First-principles data

Task: estimate the HSE06 + spin-orbit coupling result for conduction-band electrons in YSc₃O₆ (space group #206).
Answer: maximum S²σ/τ at room temperature 4.2 ×10¹⁰ W/(m K² s), maximum S²σ/τ at 600 K 12 ×10¹⁰ W/(m K² s) and maximum S²σ/τ at 900 K 19 ×10¹⁰ W/(m K² s)

Q: What does HSE06 + spin-orbit coupling give for hole transport in α-aluminium oxyhydroxide?
A: The maximum S²σ/τ at room temperature is 8.9 ×10¹⁰ W/(m K² s), the maximum S²σ/τ at 600 K is 25 ×10¹⁰ W/(m K² s) and the maximum S²σ/τ at 900 K is 41 ×10¹⁰ W/(m K² s).

Q: What does r²SCAN + spin-orbit coupling give for hole transport in AgC₃N₂H₆S (space group #2)?
A: The maximum S²σ/τ at room temperature is 9.0 ×10¹⁰ W/(m K² s), the maximum S²σ/τ at 600 K is 16 ×10¹⁰ W/(m K² s) and the maximum S²σ/τ at 900 K is 20 ×10¹⁰ W/(m K² s).

Task: estimate the HSE06 + spin-orbit coupling result for hole transport in Pb₃SnTe₄ (space group #221).
Answer: maximum power factor divided by relaxation time at room temperature with a Seebeck coefficient magnitude of at least 100 μV/K 45 ×10¹⁰ W/(m K² s)

Task: estimate the HSE06 + spin-orbit coupling result for conduction-band electrons in CuInTeS (space group #24).
Answer: maximum power factor divided by relaxation time at 600 K with a Seebeck coefficient magnitude of at least 100 μV/K 3.5 ×10¹⁰ W/(m K² s) and maximum power factor divided by relaxation time at 900 K with a Seebeck coefficient magnitude of at least 100 μV/K 7.5 ×10¹⁰ W/(m K² s)

Task: estimate the r²SCAN + spin-orbit coupling result for hole transport in beta-silicon triboride.
Answer: maximum S²σ/τ at room temperature 14 ×10¹⁰ W/(m K² s), maximum S²σ/τ at 600 K 38 ×10¹⁰ W/(m K² s) and maximum S²σ/τ at 900 K 56 ×10¹⁰ W/(m K² s)

Task: estimate the r²SCAN + spin-orbit coupling result for holes in Zr2N2Se (space group P63/mmc) (remark: The undoped crystal's own electrons and holes change the coefficient by 10 μV/K or more up to 10¹⁸ per cm³ at 600 K and up to 10¹⁹ at 900 K, and the second set's often at heavier doping and lower temperature too. Those values hang on the gap, and on giving electrons and holes the same relaxation time. r2SCAN usually makes a gap too narrow).
Answer: maximum S²σ/τ at room temperature 4.3 ×10¹⁰ W/(m K² s) and maximum S²σ/τ at 900 K 27 ×10¹⁰ W/(m K² s)

Task: estimate the HSE06 + spin-orbit coupling result for hole transport in Cs₂LiScI₆ (space group #164).
Answer: maximum S²σ/τ at room temperature 11 ×10¹⁰ W/(m K² s), maximum S²σ/τ at 600 K 25 ×10¹⁰ W/(m K² s) and maximum S²σ/τ at 900 K 33 ×10¹⁰ W/(m K² s)